Calculated properties

| crystal | case | functional | remark | vertical charge transition level above the VBM, charge -2 to -1 [eV] | energy separation from the vertical -2 → -1 level up to the conduction band edge [eV] |
|---|---|---|---|---|---|
| amorphous Hf16.67Si16.67O66.67 (at.%) | Ga_Si, site average | HSE06 | this method missed its lab check; a learned potential made the glass; only 3 of 6 sites gave a value | 2.94 | 2.95 |